CNY4 in Imma
functional: DFT (r2SCAN)
ħω_ph at 50% of cumulative ρ(77 K): 16 meV

intermetallic Mg2Ga in P-62c
functional: DFT (r2SCAN)
ħω_ph at 50% of cumulative ρ(77 K): 7.9 meV